Task: estimate the DFT-LDA result for Al2CuPtTi2 in #187 (remark: doubtful: it includes the strain energy of another functional's geometry).
Answer: enthalpy of formation -0.62 eV per atom

Q: What does HSE give for Co2Rh3 in #65 (remark: doubtful)?
A: The enthalpy of formation is -0.12 eV per atom.

Q: What does HSE give for hexagonal TiZnO3 (remark: doubtful: it includes the strain energy of another functional's geometry)?
A: The enthalpy of formation is -2.57 eV per atom.
Measurements on it find a formation enthalpy of -309.1 kcal/mol (298 K).

Task: estimate the r²SCAN result for CuZr3Si3As3 in #129.
Answer: enthalpy of formation -0.77 eV per atom

Task: estimate the r²SCAN result for Be2HgCd2Se5 in #160.
Answer: enthalpy of formation -0.60 eV per atom

Q: What does HSE give for Ga6NP5 in #156 (remark: doubtful: it includes the strain energy of another functional's geometry)?
A: The enthalpy of formation is -0.38 eV per atom.

Q: What does r²SCAN give for NpRa3O6 in #12?
A: The enthalpy of formation is -3.08 eV per atom.

Q: What does GGA-PBEsol give for RhCaAs in #198?
A: The enthalpy of formation is -0.82 eV per atom.